Simulation summary

Compound	Symmetry	Method	Result
O6PbPu2	C2/m	r2SCAN meta-GGA	distance between the nearest plutonium and oxygen atoms 1.89 Å; distance between the nearest lead and oxygen atoms 2.53 Å
BaMgPt	P4/nmm	r2SCAN meta-GGA	distance between the nearest magnesium and platinum atoms 2.74 Å; distance between the nearest barium and platinum atoms 3.35 Å